Compound & Space group & Case & Method & Adsorption energy of intact N$_{2}$ (r²SCAN) [eV] \\
\hline
Ir$_{3}$YB & #7 & (011) face & DFT-r2SCAN & -1.40 \\